DFT results

1. Sr$_{3}$Bi$_{4}$O$_{9}$ (No. 143): r2SCAN+rVV10 magnetic moment 0.00 μB/formula unit
2. Y$_{2}$GeAs$_{2}$ (No. 156): DFT (r2SCAN) total magnetic moment 0.00 μB/formula unit